First-principles data

Q: What does r2SCAN+rVV10 give for As3Cs2Mo3 in No. 187?
A: The mass density is 5.82 g/cc, the energy relative to competing phases is -14 meV/atom, the cohesive energy Ec is 4.03 eV per atom and the density of states at the Fermi energy is 0.35 per eV per atom.

Q: What does HSE06@PBE give for As2BaMg2 in No. 12?
A: The calculated band gap Eg is 1.7 eV.

Q: What does an independent-particle absorption spectrum (r2SCAN, shifted to HSE06's gap) give for LiHgO in C2/m?
A: The optical absorption edge taken at α = 1 μm⁻¹ is 2.12 eV, the IPA optical dielectric constant is 5.01, the IPA birefringence Δn(0) in the static limit is 0.599, the zero-frequency IPA refractive index n(0) is 2.24 and the calculated optical absorption edge minus bandgap is 0.00 eV.

Q: What does r2SCAN give for InLaNi in No. 189?
A: The atomic volume is 22 Å^3/atom.

Task: estimate the PET-OMat-S (machine-learned potential) result for BInN2 in No. 115 (-3% biaxial strain in the (001) plane) (remark: doubtful).
Answer: κl,avg (300 K) 46.30 W/mK, κph(300 K) perpendicular to the c axis 52.18 W/mK, lattice thermal conductivity parallel to c (300 K) 34.53 W/mK and average κL at 300 K (isotopically pure) 46.79 W/mK

Task: estimate the PBEsol, from the optical spectrum result for Mg2RhRu in No. 225 (wavelength: 633, thickness: 10).
Answer: intraband plasma frequency 6.65 eV

Task: estimate the r2SCAN result for CdMg in No. 59 (no spin).
Answer: calculated band gap Eg 0.0 eV

Task: estimate the r2SCAN result for Al3CoPd2Sc3 in No. 189.
Answer: mass density 5.34 g/cc, cohesive energy Ec 4.71 eV per atom and density of states at the Fermi energy 0.69 per eV per atom

Task: estimate the PBE result for the (101) surface of Ir2Be in I4/mmm.
Answer: surface energy γ 2.3 J m⁻²

Q: What does r2SCAN give for AlCuPt2 in No. 123?
A: The mass density is 14.45 g/cc, the energy relative to competing phases is 33 meV/atom, the cohesive energy Ec is 5.44 eV per atom and the density of states at the Fermi energy is 0.21 per eV per atom.

Q: What does HSE06 give for FeP4 in No. 14?
A: The calculated band gap Eg is 1.4 eV.
When FeP4 (monoclinic, P21/c) is measured, the band gap is 0.32 eV (300 K, thermal gap, twice the resistivity activation energy, resistivity vs temperature).

Q: What does PBEsol give for GeO4Zr in No. 65 (+2% uniaxial strain along [100]) (remark: doubtful)?
A: The εs is 25.

Task: estimate the r2SCAN+rVV10 result for RuTe2 in No. 11.
Answer: mass density 8.10 g/cc, cohesive energy Ec 4.16 eV per atom and density of states at the Fermi energy 0.28 per eV per atom
As measured, RuTe2 (pyrite, Pa-3) has a density of 9.066 g/cm³.

Q: What does HSE06 give for BFO3Si in No. 4?
A: The calculated band gap Eg is 8.7 eV.

Q: What does r2SCAN, harmonic give for Ca2TmAgTe4 in Cmmm (element: Ag)?
A: The lowest Γ-point optical phonon frequency (r2SCAN, negative if imaginary) is -16 cm⁻¹, the largest vibrational wavenumber at the Brillouin-zone centre (r2SCAN, LO shift omitted) is 214 cm⁻¹, the lowest cell-doubling phonon frequency (r2SCAN, negative if imaginary) is -17 cm⁻¹, the largest-magnitude imaginary frequency in the r2SCAN phonon spectrum (shown as negative, 0 if none) is -17 cm⁻¹ and the highest frequency in the r²SCAN phonon dispersion is 217 cm⁻¹.

Task: estimate the r2SCAN+rVV10 result for the (10-14) surface of CsTe2Zr in No. 166.
Answer: surface energy γ 0.3 J m⁻²

Q: What does PBE give for CrNaO6V2 in No. 15?
A: The maximum local magnetic moment is 2.20 Bohr magnetons, the μ0M is 0.10 T and the magnitude of the spin polarization at the Fermi level is 100 %.

Task: estimate the PBE+D3(BJ) result for a free-standing 2D crystal of AgBiP2Se6 in No. 148 (4 layers).
Answer: VBM depth below vacuum 5.4 eV

Task: estimate the r2SCAN+U result for ClF2Mo in No. 141.
Answer: energy relative to competing phases 26 meV/atom

Task: estimate the r2SCAN+U+rVV10 result for FeBr2 in Pnma.
Answer: ΔHf -0.8 eV per atom
Experiment gives FeBr2 (trigonal, P-3m1) a formation enthalpy of -250 kJ/mol, or -0.864 eV/atom.

Task: estimate the PET-OMAD-S (machine-learned potential) result for GaN3Sc2 in No. 139.
Answer: atomic volume 11 Å^3/atom

Q: What does HSE06+D3 give for P2S6Zr in No. 84?
A: The ΔHf is -0.8 eV per atom.

Task: estimate the r2SCAN result for CaGeHg in No. 186.
Answer: mass density 7.46 g/cc, energy relative to competing phases -2 meV/atom, cohesive energy Ec 2.69 eV per atom and density of states at the Fermi energy 0.04 per eV per atom

Task: estimate the HSE06 result for BaF5ISn2 in No. 51.
Answer: calculated lowest direct bandgap 3.32 eV